Simulation summary

formula & space group & theory & reflectivity (450 nm) [%] & reflectivity (550 nm) [%] & reflectivity (633 nm) [%] & reflectivity (650 nm) [%] \\
\hline
Fe$_{2}$Co$_{2}$Ni$_{2}$GaAl & #115 & r2SCAN & 60 & 47 & 54 & 57 \\
LaYAsS & #160 & r2SCAN+rVV10 & 27 & 23 & 14 & 12 \\
Ni$_{5}$RhZn$_{6}$ & #65 & r2SCAN & 49 & 59 & 61 & 61 \\
HfTiCr$_{4}$ & #216 & r2SCAN & 62 & 66 & 69 & 69 \\